r2SCAN predicts that Ba4Pt7Si2 (R-3m) has a magnetic moment of 0.00 μB/formula unit.

TASK predicts that Co7In (Fm-3m) (remark: another spin order may be lower) has a magnetic moment of 12.78 μB per formula unit.

r2SCAN gives CsPt2CuSi (I4mm) a net moment of 0.00 μB per formula unit.

r2SCAN predicts that Fe2Pt3Ni2 (Cm) (remark: another spin order may be lower) has a net moment per formula unit of 8.53 μB.

MGGAC gives Mn2Se3 (R-3) a net moment of 0.00 μB/formula unit.

vdW-DF2 predicts that VFe5Pd2 (I4/mmm) (remark: doubtful; another spin order may be lower) has a magnetic moment of 10.31 μB per formula unit.

HSE06 predicts that CdAsP (Pna21) has a total magnetic moment of 0.00 μB per formula unit.

PBE gives Cr2As (P4/nmm) a net moment of 0.00 μB per formula unit.

PBEsol+U+SOC predicts that RbMnSb (P4/nmm) has a total spin moment per formula unit of 0.00 μB.

r2SCAN gives PaMn2P2 (Pnma) a net moment of 0.00 μB per formula unit.

r2SCAN+rVV10 gives Ba10N5IBr4 (R-3m) a total magnetic moment of 0.00 μB/formula unit.

r2SCAN+rVV10 gives CaMgGeO4 olivine a net magnetic moment of 0.00 μB/formula unit.

r2SCAN+rVV10 predicts that CdCl2-type cobalt chloride (remark: other calculations of this phase find no net moment) has a net magnetic moment of 3.0 μB per formula unit.

r2SCAN predicts that LiAlW2Si3N8 (P63/mmc) has a net magnetic moment of 0.00 μB/formula unit.

r2SCAN predicts that GaAl(BO3)2 (Cc) has a magnetic moment of 0.00 μB/formula unit.

HSE06+D3 gives claudetite I (arsenic trioxide) a magnetic moment of 0.00 μB per formula unit.

r2SCAN predicts that TiGaO3 (R3c) (remark: another spin order may be lower) has a magnetic moment of 1.0 μB/formula unit.

r2SCAN+rVV10 predicts that Ag2Pb2O3 (I4/mmm) has a total spin moment of 0.00 μB/formula unit.

r2SCAN+U+rVV10 predicts that Li2V4O11 (P-1) has a total magnetic moment per formula unit of 0.00 μB.

r2SCAN predicts that Rh3Pb7 (Im-3m) has a total magnetic moment per formula unit of 0.00 μB.

vdW-DF2 gives filled skutterudite CeFe4P12 a net moment per formula unit of 0.00 μB.

PBEsol+SOC predicts that Ce2InGe2 (P4/mbm) (remark: other calculations of this phase find no net moment) has a total magnetic moment per formula unit of 1.31 μB.

r2SCAN gives Y4Ni2InSi4 (C2/m) a magnetic moment per formula unit of 0.00 μB.

SOGGA gives Sn2V2SSe7 (P3m1) a total spin moment of 0.44 μB/formula unit.

PBE gives Co2FeAl (Fm-3m) a total magnetic moment of 4.93 μB per formula unit.

PBE+U predicts that Ca2GdGaAs3 (Pnma) (remark: another spin order may be lower) has a magnetic moment of 7.71 μB per formula unit.

r2SCAN gives Y3AlThGe3O14 (R-3m) a net moment of 0.00 μB per formula unit.

r2SCAN+rVV10 gives YbSe4Br6 (P-1) a magnetic moment of 0.00 μB per formula unit.

optB86b-vdW predicts that boron thiophosphate (BPS4) (I222) has a net magnetic moment per formula unit of 0.00 μB.

r2SCANh predicts that Li3Ta3OS2F12 (Cc) has a magnetic moment of 0.00 μB per formula unit.

optB86b-vdW gives NiSc2S4 (C2/m) (remark: not the ground state) a net magnetic moment of 0.00 μB/formula unit.

r2SCAN+rVV10 gives Mn3B4 (Immm) a magnetic moment of 6.97 μB/formula unit.